First-principles data

Compound  Functional  Remark  Formation energy [eV/atom]
amorphous SiAlO$_x$ (Si:Al = 60:40)  r2SCAN  a learned potential made the glass  -2.957